First-principles data

compound, space group, method, cell volume V (Z = 2) [Å³], volume per atom [Å³]
ThCrKS4, I4mm, r²SCAN+rVV10, 306.7, 21.91